First-principles data

GaTeCl (Pnnm) by r2SCAN+rVV10 => unit-cell volume (12 atoms) 344.0 Å³
bismuth sulfide (Bi₂S₃) (R3̄m) by r2SCAN+rVV10 => unit cell volume (hexagonal axes, 15 atoms) 392.4 Å³
Ti2W2Co2NiPt (Cmmm) by r²SCAN => volume of the conventional unit cell (Z = 2) 215.8 Å³, volume per atom 13.49 Å³
K3Ac2Te4I (R-3m) by r2SCAN+rVV10 => cell volume V (hexagonal axes, 60 atoms) 2995 Å³
H₃Cu₂O₃Cl (R3̄m) by r²SCAN => unit cell volume (hexagonal axes) 566.9 Å³, number of formula units Z 6
KAs4O6F (C2/m) by HSE06+D3 => cell volume V (24 atoms) 385.2 Å³, volume per atom 16.05 Å³
magnesium zirconate (MgZrO₃) (R3c) by LDA => volume of the conventional unit cell (hexagonal axes, Z = 6) 333.0 Å³
SnBi₂Te₄ (I4̄m2) by PBE => cell volume V (14 atoms) 513.7 Å³, volume per atom 36.69 Å³
CaSn₂F₆ (P2₁/c) by r2SCAN+rVV10 => unit cell volume 292.3 Å³, number of formula units Z 2
Heusler Co₂ZrAl by r²SCAN => conventional cell volume 224.8 Å³, number of atoms in the cell 16
ThPtSn (F-43m) by r²SCAN => cell volume (Z = 4) 314.0 Å³, volume per atom 26.17 Å³
CaZnSbH (R-3m) by PBEsol => unit cell volume (hexagonal axes) 484.6 Å³, number of formula units Z 6
ZnBiO2I (I4mm) by HSE06 => conventional cell volume 202.4 Å³, number of atoms in the cell 10
gallium(II) sulfide (GaS) (R3̄m) by LDA => conventional cell volume (hexagonal axes, Z = 6) 250.4 Å³
Ir5Au (P4/mmm) by r²SCAN => volume of the conventional unit cell (6 atoms) 88.45 Å³
La₂GdAs₂ (R3̄m) by r²SCAN => conventional cell volume (hexagonal axes) 476.6 Å³, number of formula units Z 3
wurtzite cadmium sulfide by PBE+D3 => conventional cell volume (4 atoms) 101.3 Å³
Ga2AlN3 (P63mc) by PBEsol => unit cell volume 132.8 Å³, number of atoms in the cell 12
GeSiH₆Br₂ (Pc) by r2SCAN+D4 => unit cell volume 348.4 Å³, number of formula units Z 2, volume per atom 17.42 Å³
URuSb2 (P4/nmm) by r²SCAN (remark: doubtful) => unit cell volume 183.6 Å³, number of atoms in the cell 8
PbSn₂Te₄ (R3̄m) by r2SCAN+rVV10 => unit-cell volume (hexagonal axes) 679.4 Å³, number of atoms in the cell 21
SbB₇N₈ (Amm2) by rev-vdW-DF2 => unit cell volume 323.2 Å³, number of formula units Z 2
ordered W₀.₅Mo₀.₅Te₁.₂₅Se₀.₇₅ (Pm) by rVV10 => volume of the conventional unit cell (12 atoms) 296.8 Å³, volume per atom 24.73 Å³
Zn5TeSe4 (I-4m2) by r²SCAN => volume of the conventional unit cell 476.8 Å³, number of atoms in the cell 20, volume per atom 23.84 Å³